DFT results

Compound; Space group; Case; Theory; Remark; Result
C₁₀PtTi₁₅; R3m, no. 160; -; PBEsol; -; DOS near E_F (about ±0.4 eV) 0.528 states/eV per atom
pyrochlore Nd₂O₇Pt₂; -; mobile electrons; r²SCAN with spin–orbit coupling; The undoped crystal's own electrons and holes change the coefficient by 10 μV/K or more up to 10¹⁸ per cm³ at 900 K, and the second set's often at heavier doping and lower temperature too. Those values hang on the gap, and on giving electrons and holes the same relaxation time. r2SCAN usually makes a gap too narrow. In the DFT code and without spin-orbit coupling, HSE06 gives these bands a gap of 2.67 eV; "thermoelectric power (TEP) at 300 K with doping of 1e+18 per cubic centimetre -548 uV/K; thermoelectric power (TEP) at 300 K with doping of 1e+19 per cubic centimetre -351 uV/K; thermoelectric power (TEP) at 300 K with doping of 1e+20 per cubic centimetre -167 uV/K; thermoelectric power (TEP) at 300 K with doping of 1e+21 per cubic centimetre -46 uV/K"
ordered GaTe₀.₅S₀.₅; C2/m, no. 12; two-dimensional crystal, 2 layers; rVV10; -; cleavage energy 0.3 J m-2
SbSeI; Pnma; -; r²SCAN+rVV10; -; effective mass of electrons 0.33 m_0
AlCaF₆; Fm3̄m, no. 225; -; r²SCAN; metallic, and in good metals electrons carry most of the heat; "Pugh's ductility index (B/G) 3.32; speed of longitudinal sound waves 6.18 km/s; transverse sound velocity 2.87 km/s; Debye-averaged speed of sound 3.23 km/s; Debye temp. 378 K; κ_min 1.0 W/m-K"
NTe; P-6m2; -; HSE06; doubtful: it includes the strain energy of another functional's geometry; E − E(Cmcm) 755.8 meV atom⁻¹
BiFeLa₃; R3m, no. 160; -; r²SCAN+rVV10; -; computed E_gap 0.0 eV
AgScSe₂; P3̄m1, no. 164; -; r²SCAN with spin–orbit coupling; The undoped crystal's own electrons and holes change the coefficient by 10 μV/K or more up to 10¹⁸ per cm³ at 900 K, and the second set's often at heavier doping and lower temperature too. Those values hang on the gap, and on giving electrons and holes the same relaxation time. r2SCAN usually makes a gap too narrow. HSE06 gives these bands a gap of 1.38 eV; "intrinsic Seebeck coefficient along the a axis at 600 K 175 uV/K; intrinsic Seebeck coefficient along the a axis at 900 K 88 uV/K; intrinsic Seebeck coefficient along the c axis at 600 K 245 uV/K; intrinsic Seebeck coefficient along the c axis at 900 K 342 uV/K"